DFT results

1. Ba5SrFe4Ga2Si3O21 (space group P2): r2SCAN+U energy relative to competing phases 31 meV atom⁻¹
2. TiMo4Ga2 (space group Pmm2): r²SCAN energy relative to competing phases 3 meV atom⁻¹
3. orthorhombic InGaO$_3$ (space group #62): r²SCAN energy relative to competing phases 58 meV atom⁻¹
4. cubic Ti$_7$MoN$_8$ (space group #225): r²SCAN energy relative to competing phases 29 meV atom⁻¹, N(E$_F$) 0.40 per eV per atom
5. orthorhombic HfAl$_4$GeSb (space group #38): r²SCAN energy relative to competing phases 58 meV atom⁻¹, N(E$_F$) 0.23 per eV per atom